Calculated properties

crystal	symmetry	case	theory	calculated band gap E$_{g}$ [eV]
Cu5Hg2Al	Fmmm	-	DFT-HSE06	0.00
tetragonal CaNiSb$_{2}$	P4/nmm	-	DFT-r2SCAN	0.00
orthorhombic copper germanium telluride (Cu$_{2}$GeTe$_{3}$)	Imm2	-2.25% uniaxial deformation along [001]	DFT (LDA)	0.00
RbAuC2	P4/mmm	-	DFT-HSE06	2.97